First-principles data

| Formula | Space group | Theory | Formation energy [eV/atom] |
|---|---|---|---|
| TaW3Mo2 | #35 | DFT-PBEsol | -0.05 |
| Lu3BiO4Br4 | #107 | r²SCAN+D3(BJ) | -2.78 |